Computed values

Sc2Ti2O7 (C2/m) | DFT (r2SCAN) | density 3.43 g/cm³ | cohesive energy 6.95 eV/atom